Computed values

Q: What does optB88-vdW give for TiW2Mo4Al (R-3m) (R-3m order with 50% unlike pairs) (remark: doubtful: it includes the strain energy of another functional's geometry)?
A: The ΔE relative to the R-3m ordered structure (100% unlike pairs) is 28.84 meV/atom.